Computed values

We ran DFT (PBEsol) on SnGeO4 (#119) and found that its conventional cell volume (12 atoms) is 145.8 Å³.
When HfGeSi4N8 (#82) is calculated with DFT (PBE), the unit cell volume (28 atoms) is 308.9 Å³.
When CSiO4 (#5) is calculated with MACE-MPA-0+D3(BJ) (machine-learned potential), the unit cell volume is 258.7 Å³ and the number of formula units Z is 4.
When the Fe-Co-Pt-Ni compound Fe2CoPt2Ni (#99) is calculated with DFT (PBEsol), the unit cell volume (Z = 1) is 74.88 Å³ and the volume per atom is 12.48 Å³.
We ran r2SCAN meta-GGA on ZnInGeAs3 (#21) and found that its unit cell volume is 586.8 Å³ and its number of formula units Z is 4.
When the hafnium cobalt nickel silicide HfCoNiSi3 (#160) is calculated with TM, the volume of the conventional unit cell (hexagonal axes) is 256.1 Å³ and the number of atoms in the cell is 18.
We ran MEAM (force field) on the Mn-Fe-Ni compound MnFe2Ni3 (#123) and found that its unit-cell volume (Z = 1) is 69.38 Å³ and its volume per atom is 11.56 Å³.
We ran r2SCAN+rVV10 on In6N5P (#157) and found that its unit-cell volume is 201.9 Å³ and its number of formula units Z is 1.
We ran SevenNet-l3i5 (machine-learned potential) on the tantalum molybdenum oxide Ta2MoO8 (#35) and found that its volume of the unit cell is 314.2 Å³, its number of atoms in the cell is 22 and its volume per atom is 14.28 Å³.
When AuScS2 (R-3m) is calculated with r2SCAN meta-GGA, the volume of the unit cell (hexagonal axes) is 273.0 Å³, the number of atoms in the cell is 12 and the volume per atom is 22.75 Å³.
When ThCuPO (P4/nmm) is calculated with DFT (PBEsol), the unit cell volume (Z = 2) is 122.1 Å³.
When LiNbO3-type ZnGeO3 (R3c) is calculated with PET-OMAD-S (machine-learned potential), the cell volume V (hexagonal axes) is 286.4 Å³ and the number of atoms in the cell is 30.